Task: estimate the r2SCAN result for the (001) surface plane of Sr₃Ga₃Al [No. 12] (top layer SrGa, then Sr and, on the other side, top layer SrGa, then SrGa, SrGa and Sr).
Answer: mean surface energy 0.74 J/m² and mean tensile surface stress averaged over directions 0.7 N/m

Q: What does r2SCAN give for the (010) surface plane of Ti₂Ge₃Si [No. 51] (top layer TiGeSi, then TiGe₂ and, on the other side, top layer TiGe₂, then TiGeSi)?
A: The mean surface energy is 1.78 J/m² and the mean tensile surface stress averaged over directions is 1.6 N/m.

Q: What does r2SCAN+rVV10 give for the (001) surface plane of CuAu-I-type Ga₂SbAs (top layer half a plane of Ga, then As and, on the other side, top layer half a plane of Ga, then Sb)?
A: The mean surface energy is 0.96 J/m² and the mean tensile surface stress averaged over directions is 0.1 N/m.

Q: What does r2SCAN+rVV10 give for the (10-11) surface plane of AgBi₂SbS₆ [No. 146] (top layer S, then Bi and, on the other side, top layer Sb, then S)?
A: The mean surface energy is 0.43 J/m² and the mean tensile surface stress averaged over directions is 0.2 N/m.

Q: What does r2SCAN give for the (100) surface plane of Pd₅SbAs [No. 123] (top layer Pd₃As, then Pd₂Sb and, on the other side, top layer Pd₂Sb, then Pd₃As)?
A: The mean surface energy is 1.04 J/m² and the mean tensile surface stress averaged over directions is 0.8 N/m.

Task: estimate the r2SCAN result for the (100) surface plane of Sc₆MgIn [No. 123] (top layer 4 Sc, then Sc₂MgIn and, on the other side, top layer Sc₂MgIn, then 4 Sc).
Answer: mean surface energy 1.15 J/m² and mean tensile surface stress averaged over directions 1.0 N/m

Task: estimate the r2SCAN result for the (100) surface of Ca5Pt4Au [P4/mmm] (ending in 4 Pt (out of Pt4Au) over 5 Ca and, on the other side, ending in Au (out of Pt4Au) over 5 Ca).
Answer: mean surface energy 1.48 J/m² and mean tensile surface stress averaged over directions -0.9 N/m

Q: What does r2SCAN give for the (100) surface plane of Co₈Ge [No. 139] (top layer Co₂Ge, then Co and, on the other side, top layer Co, then 2 Co)?
A: The mean surface energy is 2.21 J/m² and the mean tensile surface stress averaged over directions is 2.1 N/m.

Task: estimate the r2SCAN result for the (001) surface plane of Y₄Rh₃Zn [No. 47] (top layer YRh, then YRh and YRh and, on the other side, top layer YZn, then YRh).
Answer: mean surface energy 1.28 J/m² and mean tensile surface stress averaged over directions 1.3 N/m

Q: What does r2SCAN give for the (100) surface plane of Sr₆ZrO₈ [No. 225] (top layer O, then Sr₄O₂ and, on the other side, top layer Sr₂ZrO₄, then O)?
A: The mean surface energy is 0.66 J/m², the filled surface states above valence top is 0.41 eV, the empty surface states below conduction bottom is 0.88 eV and the mean tensile surface stress averaged over directions is 1.1 N/m.